Computed values

crystal, theory, remark, Allen-Feldman thermal conductivity at 300 K [W/(m K)], thermal diffusivity at 300 K [mm²/s]
"germanium-antimony-tellurium-selenium glass (24 at.% Ge, 28 at.% Sb, 23 at.% Te and 25 at.% Se)", r2SCAN+rVV10, a learned potential made the glass; this method failed its lab check; its conductivities tend to be low, 0.158, 0.121
"SiN:H glass (46 at.% Si, 19 at.% N and 35 at.% H, ρ = 1.956 g/cm³)", r2SCAN+rVV10, a learned potential made the glass; this method failed its lab check; its conductivities tend to be low, 0.509, 0.302